DFT results

crystal & symmetry & method & result \\
\hline
Li4 N2 Pd1 & Immm, no. 71 & DFT (r2SCAN) & conventional cell volume (14 atoms) 180.9 Å³ \\
B1 Co1 Pt1 Y2 & P4/mmm, no. 123 & PET-OMat-S (machine-learned potential) & unit-cell volume 92.97 Å³; number of formula units Z 1 \\